{"compound": "Sn2KCsO3", "space_group": "R-3m", "method": "GGA-PBE", "volume of the unit cell (hexagonal axes, Z = 3) [Å³]": 541.8}
{"compound": "Al2SrAs2", "space_group": "P6_3/mmc", "method": "MACE-MPA-0 (machine-learned potential)", "volume of the unit cell [Å³]": 248.6, "number of formula units Z": 2}
{"compound": "PbCs3O3I", "space_group": "P6_3/m", "method": "r2SCAN meta-GGA", "volume of the unit cell (Z = 2) [Å³]": 541.9, "volume per atom [Å³]": 33.87}
{"compound": "Co2MoTi3", "space_group": "Cmmm", "method": "GGA-PBEsol", "volume of the unit cell (Z = 4) [Å³]": 323.6, "volume per atom [Å³]": 13.48}
{"compound": "PbRb2O3", "space_group": "Cmcm", "method": "GGA-PBEsol", "volume of the unit cell (24 atoms) [Å³]": 483.5}
{"compound": "AgCl", "space_group": "P6_3mc", "method": "MACE-MPA-0+D3(BJ) (machine-learned potential)", "volume of the unit cell (Z = 2) [Å³]": 107.0}
{"compound": "PtYCl7", "space_group": "R3", "method": "r2SCAN+D4", "volume of the unit cell (hexagonal axes) [Å³]": 747.4, "number of formula units Z": 3, "volume per atom [Å³]": 27.68}
{"compound": "Mn2RuCoGe2", "space_group": "P-6m2", "method": "GGA-PBEsol", "volume of the unit cell (6 atoms) [Å³]": 75.27}
{"compound": "LaMg4NaSb4", "space_group": "P2/m", "method": "GGA-PBEsol", "volume of the unit cell (10 atoms) [Å³]": 285.3, "volume per atom [Å³]": 28.53}
{"compound": "ScTaO4", "space_group": "Cmmm", "method": "r2SCAN meta-GGA", "volume of the unit cell (12 atoms) [Å³]": 142.5}
{"compound": "InSbO4", "space_group": "I4_1/amd", "method": "HSE06 hybrid DFT", "volume of the unit cell (24 atoms) [Å³]": 324.4}
{"compound": "chalcopyrite InLiTe2", "method": "GGA-PBE", "volume of the unit cell (Z = 4) [Å³]": 543.0}
{"compound": "HgLiCsSe2", "space_group": "I-4m2", "method": "HSE06 hybrid DFT", "volume of the unit cell (10 atoms) [Å³]": 290.5}
{"compound": "NaZr2N2Cl2", "space_group": "R-3m", "method": "r2SCAN meta-GGA", "volume of the unit cell (hexagonal axes, 21 atoms) [Å³]": 360.8, "volume per atom [Å³]": 17.18}
{"compound": "Ga6Se7", "space_group": "P2_1/m", "method": "GGA-PBE", "volume of the unit cell (26 atoms) [Å³]": 657.8}
{"compound": "PdLuBa2O6", "space_group": "Fm-3m", "method": "GGA-PBEsol", "volume of the unit cell (Z = 4) [Å³]": 555.3}